Computed values

According to the study of doping limits (r2SCAN, against HSE06's band edges), Cu4Hf3O8 [R-3m] has a p-type Fermi level limit above E_v of 1.07 eV and an n-type Fermi-level limit below E_C of 2.44 eV.